Q: What does r²SCAN give for cesium tetraperoxotantalate (Cs$_{3}$Ta(O$_{2}$)$_{4}$) (I$\bar{4}$2m)?
A: The bulk modulus is 31 GPa.

Q: What does r²SCAN+rVV10 give for Ca$_{5}$Sb$_{4}$ (Cmce)?
A: The bulk modulus is 42 GPa.

Task: estimate the r²SCAN result for HfMn6GaGe5 (P6mm).
Answer: bulk modulus 144 GPa

Q: What does r²SCAN give for GaGe$_{4}$V$_{20}$S$_{40}$ (I$\bar{4}$)?
A: The bulk modulus is 66 GPa.

Task: estimate the r²SCAN result for La2YMg9 (R-3m).
Answer: bulk modulus 39 GPa

Q: What does r²SCAN give for Mo$_{2}$Co (I4/mcm)?
A: The bulk modulus is 257 GPa.

Q: What does LDA give for Hg$_{3}$SnSeTe$_{3}$ (P4/mmm)?
A: The bulk modulus is 61 GPa.

Q: What does r²SCAN give for ZrWB2 (Amm2)?
A: The bulk modulus is 253 GPa.

Q: What does r²SCAN give for CuIr$_{2}$O$_{6}$ (P321)?
A: The bulk modulus is 250 GPa.

Task: estimate the r²SCAN+rVV10 result for Mn$_{3}$CrTe$_{8}$ (R$\bar{3}$m).
Answer: bulk modulus 31 GPa

Q: What does r²SCAN+rVV10 give for LiTl$_{4}$F$_{5}$ (P$\bar{1}$)?
A: The bulk modulus is 17 GPa.

Q: What does r²SCAN give for La$_{5}$CoGa$_{2}$ (Pbam)?
A: The bulk modulus is 43 GPa.

Task: estimate the r²SCAN result for CaGa$_{4}$O$_{7}$ (Pmn2$_{1}$).
Answer: bulk modulus 20 GPa

Q: What does r²SCAN+rVV10 give for alpha-bismuth monobromide?
A: The bulk modulus is 19 GPa.

Task: estimate the r²SCAN result for RuO2 (P42/mnm) (no spin).
Answer: bulk modulus 285 GPa
As measured, RuO2 (P42/mnm) has a bulk modulus of 270 GPa.

Q: What does r²SCAN+U give for Ba$_{2}$ScSbO$_{6}$ (Fm$\bar{3}$m)?
A: The bulk modulus is 154 GPa.